Calculated properties

r2SCAN predicts that orthorhombic CaEu4F10 [Immm] has a volume of the unit cell (Z = 2) of 471.9 Å³ and a volume per atom of 15.73 Å³. r2SCAN+rVV10 gives C40 NbSi2 a conventional cell volume of 130.4 Å³ and a number of formula units Z of 3. optB86b-vdW predicts that tetragonal Nb2Pd [I4/mcm] has a unit cell volume (Z = 4) of 207.3 Å³ and a volume per atom of 17.28 Å³. r2SCAN+SOC gives tetragonal Hf2Al [I4/mcm] a unit cell volume (12 atoms) of 242.2 Å³ and a volume per atom of 20.18 Å³. PBE0 gives rocksalt EuS [Fm-3m] a conventional cell volume (8 atoms) of 213.2 Å³ and a volume per atom of 26.65 Å³. LDA predicts that tetragonal ZrTiZnGa [I-4m2] has a cell volume of 127.4 Å³ and a number of formula units Z of 2. r2SCAN+rVV10 predicts that monoclinic LiMgCd4Zn5InS12 [P2/m] has a unit cell volume of 1055 Å³ and a number of atoms in the cell of 48. OFR2 gives monoclinic SnO2 [C2/m] a volume of the unit cell (Z = 6) of 253.9 Å³. HSE06 predicts that orthorhombic GaTaO4 [Pnc2] has a conventional cell volume (12 atoms) of 127.4 Å³ and a volume per atom of 10.62 Å³. r2SCAN+SOC gives monoclinic La2LuScO6 [P2_1/c] a cell volume (Z = 2) of 279.4 Å³. PET-OMAD-S (machine-learned potential) gives orthorhombic Cu3In2 [Cmce] a cell volume V of 318.1 Å³ and a number of formula units Z of 4. r2SCAN gives Nb5B3 [Pnma] a volume of the conventional unit cell of 838.4 Å³ and a number of atoms in the cell of 64.